DFT results

## tetragonal TiRu₂O₆ (space group No. 136), double counting: following, bands: r2scan, kelvin: 600
r²SCAN+DMFT at 600 K results
change in resistivity ρ on lowering the assumed scattering rate from Γ to Γ/10: 20 %
S²σ (paramagnetic, DMFT, T = 600 K): 3.3 μW/(cm K²)
paramagnetic-state electron thermal conductivity at 600 K from dynamical mean-field theory: 4.2 W/m·K

## cubic Co₂MnGe (space group No. 225), j: 0.0, double counting: fixed, bands: r2scan, kelvin: 600
r²SCAN+DMFT at 600 K with J = 0 eV and a fixed double counting results
change in resistivity ρ on lowering the assumed scattering rate from Γ to Γ/10: 52 %

## rhombohedral La₂Fe₂Co₁₅ (space group No. 166)
r²SCAN+DMFT at 600 K with a fixed double counting results
change in resistivity ρ on lowering the assumed scattering rate from Γ to Γ/10: 11 %
S²σ (paramagnetic, DMFT, T = 600 K): 0.0 μW/(cm K²)
paramagnetic-state electron thermal conductivity at 600 K from dynamical mean-field theory: 17.6 W/m·K